MoTeO6 (No. 148) / hybrid DFT (HSE06) / formation energy per atom: -1.3 eV/atom
CdCl2 (No. 166) / SCAN / formation energy per atom: -1.4 eV/atom; vs experimental value: formation enthalpy = -93 kcal/mol (291 K)
MgCrO4·5H2O (No. 2) / r²SCAN+rVV10 / formation energy per atom: -1.4 eV/atom
MgRuRhSb (No. 216) / DFT (r2SCAN) / formation energy per atom: -0.4 eV/atom
Mn2F3I (No. 8) / r²SCAN+rVV10 (remark: not the ground state) / formation energy per atom: -2.2 eV/atom
tetragonal BaWO4 / PBE+U / formation energy per atom: -2.8 eV/atom; vs experimental value: formation enthalpy = -2.947 eV/atom (298 K)
CaCuRhF6 (No. 102) / DFT (r2SCAN) / formation energy per atom: -2.4 eV/atom
NaC3O3N3H3Cl (No. 194) / DFT (r2SCAN) / formation energy per atom: -0.9 eV/atom
EuYIn2 (No. 123) / DFT (r2SCAN) / formation energy per atom: -0.6 eV/atom
ScMn2Ga4 (No. 139) / SOGGA (remark: doubtful: it includes the strain energy of another functional's geometry) / formation energy per atom: -0.3 eV/atom
Bi2ScAlO6 (No. 148) / optB86b-vdW (remark: doubtful: it includes the strain energy of another functional's geometry) / formation energy per atom: -2.5 eV/atom
YZrRu2 (No. 123) / DFT (PBEsol) / formation energy per atom: -0.5 eV/atom
NdCuTe2 (No. 14) / r²SCAN+rVV10 / formation energy per atom: -1.1 eV/atom
SrMg3Rh (No. 221) / DFT (r2SCAN) / formation energy per atom: -0.3 eV/atom
NiTiWO6 (No. 102) / r²SCAN+U / formation energy per atom: -2.4 eV/atom
C16H16BFeP (P-1) / r²SCAN+rVV10 / formation energy per atom: 0.1 eV/atom
AsRhF6 (No. 148) / DFT (r2SCAN) / formation energy per atom: -1.9 eV/atom
InSbGeS4 (R3m) / r²SCAN+rVV10 / formation energy per atom: -0.5 eV/atom
Fe3Pt2PdNi6 (Pmm2) / SevenNet-l3i5 (machine-learned potential) / formation energy per atom: -0.1 eV/atom
IrNi7 (No. 225) / DFT (r2SCAN) / formation energy per atom: 0.0 eV/atom
YPt3Sb (I4mm) / DFT (r2SCAN) / formation energy per atom: -0.8 eV/atom
VO2 (No. 61) / r²SCAN+U / formation energy per atom: -2.5 eV/atom; vs experimental value: VO2 (P21/c): formation enthalpy = -715.5 kJ/mol (298 K)
AgCuSbS4 (Imma) / DFT (r2SCAN) / formation energy per atom: -0.2 eV/atom
In2B2P3As (R3m) / hybrid DFT (HSE06) / formation energy per atom: 0.1 eV/atom
MnPdTe (No. 216) / DFT (r2SCAN) / formation energy per atom: -0.5 eV/atom
LaRu2Al2B (No. 123) / DFT (r2SCAN) / formation energy per atom: -0.7 eV/atom
Ga(HF2)F2 (No. 15) / r²SCAN+rVV10 / formation energy per atom: -2.5 eV/atom
WTi2Si3 (No. 38) / r²SCAN+rVV10 (remark: doubtful: it includes the strain energy of another functional's geometry) / formation energy per atom: -0.4 eV/atom
TbIrIn (No. 189) / DFT (r2SCAN) / formation energy per atom: -0.8 eV/atom
BaV8O16 (P-1) / r²SCAN+U / formation energy per atom: -2.6 eV/atom
MnCu4Sn (F-43m) / DFT (r2SCAN) / formation energy per atom: 0.0 eV/atom
La3Mg4Rh4 (No. 71) / DFT (r2SCAN) / formation energy per atom: -0.6 eV/atom